Simulation summary

At the PBEsol+DMFT level, the (100) surface of CaRhGeSi2 (I4mm) (6.2 Å film) shows an electronic specific heat coefficient Cel/T of 6.410 mJ/(mol K²).
At the PBEsol+DMFT level, tetragonal VMn2Si (P4/mmm) (ε_biax = +1.5% in the (001) plane) shows an electronic specific heat coefficient Cel/T of 13.512 mJ/(mol K²).